| Compound | Symmetry | Method | Debye temperature from elastic constants [K] |
|---|---|---|---|
| Ni6Al5Ga | Cmmm | PBEsol | 503.5 |
| MgAg2SiS4 | P-42m | PBEsol | 265.2 |
| GaAl3P3Bi | R3m | r2SCAN | 380.0 |
| ZrAsSe | Immm | PBEsol | 387.7 |
| TaZnGa2 | P4/mmm | PBEsol | 297.4 |
| MgCd2SSe2 | Cmc21 | PBEsol | 206.8 |
| LaYO3 | P21/m | PBEsol | 343.6 |
| InAl5As6 | R3 | r2SCAN | 365.1 |
| SrAgO2 | P4/mmm | PBEsol | 390.1 |
| NbPt | P4/mmm | HSE06 | 395.8 |
| Hf5Ir | C2/m | r2SCAN | 244.2 |
| ZrPt2Ni | I4/mmm | HSE06 | 341.0 |
| Li2SnGeSe3S | Cm | PBEsol | 215.0 |
| ThPbS3 | P21/m | MACE-MPA-0+D3(BJ) (machine-learned potential) | 225.0 |
| stannite Ag2ZnSiS4 | - | vdW-DF2 | 255.1 |
| ordered Mg0.5Zn0.5Se | I-42d | PET-OMAD-S (machine-learned potential) | 245.8 |
| Sc4FeSeS2 | P2/m | PBEsol | 436.7 |
| Ga5P2As3 | C2 | SevenNet-0 (machine-learned potential) | 297.5 |
| MgGa2O3Se | P1 | PBEsol | 356.7 |
| Y2Ag2Ga3 | C2/m | PBEsol | 303.5 |